GaB$_{4}$P$_{4}$Sb [I-4] by r2SCAN -> lowest optical phonon frequency at Γ (imaginary shown as negative) 172.9 cm⁻¹, average linear thermal expansion coefficient at 300 K 3.850 10⁻⁶/K, mean Gruneisen parameter ⟨γ⟩ (300 K) 0.779, isobaric heat capacity at 300 K 172.0 J/(mol K), entropy at 298.15 K 147.5 J/(mol K)
chalcopyrite BeGeAs$_{2}$ by PET-OMAD-S (machine-learned potential) -> lowest optical phonon frequency at Γ (imaginary shown as negative) 96.12 cm⁻¹, average linear thermal expansion coefficient at 300 K 5.644 10⁻⁶/K, mean Gruneisen parameter ⟨γ⟩ (300 K) 0.651, isobaric heat capacity at 300 K 85.68 J/(mol K), entropy at 298.15 K 108.08 J/(mol K)
TaMoCo$_{2}$ [Cmmm] by r2SCAN -> lowest optical phonon frequency at Γ (imaginary shown as negative) 63.04 cm⁻¹, average linear thermal expansion coefficient at 300 K 7.869 10⁻⁶/K, mean Gruneisen parameter ⟨γ⟩ (300 K) 2.010, isobaric heat capacity at 300 K 97.40 J/(mol K), entropy at 298.15 K 129.44 J/(mol K)
HfNi$_{2}$Ga [Fm-3m] by PET-OMAD-S (machine-learned potential) -> lowest optical phonon frequency at Γ (imaginary shown as negative) 118.5 cm⁻¹, average linear thermal expansion coefficient at 300 K 14.08 10⁻⁶/K, mean Gruneisen parameter ⟨γ⟩ (300 K) 2.331, isobaric heat capacity at 300 K 98.48 J/(mol K), entropy at 298.15 K 150.32 J/(mol K)
Ag$_{2}$CuAl [Pmmm] by PBEsol -> lowest optical phonon frequency at Γ (imaginary shown as negative) 80.68 cm⁻¹, average linear thermal expansion coefficient at 300 K 17.23 10⁻⁶/K, mean Gruneisen parameter ⟨γ⟩ (300 K) 2.397, isobaric heat capacity at 300 K 99.52 J/(mol K), entropy at 298.15 K 150.24 J/(mol K)
ordered GaP$_{0.5}$As$_{0.25}$Sb$_{0.25}$ [P-4m2] by r2SCAN -> lowest optical phonon frequency at Γ (imaginary shown as negative) 53.33 cm⁻¹, average linear thermal expansion coefficient at 300 K 6.094 10⁻⁶/K, mean Gruneisen parameter ⟨γ⟩ (300 K) 0.811, isobaric heat capacity at 300 K 45.64 J/(mol K), entropy at 298.15 K 60.62 J/(mol K)
MgSc$_{2}$Sn [P4/mmm] by r2SCAN -> lowest optical phonon frequency at Γ (imaginary shown as negative) 139.2 cm⁻¹, average linear thermal expansion coefficient at 300 K 13.16 10⁻⁶/K, mean Gruneisen parameter ⟨γ⟩ (300 K) 1.468, isobaric heat capacity at 300 K 98.32 J/(mol K), entropy at 298.15 K 133.72 J/(mol K)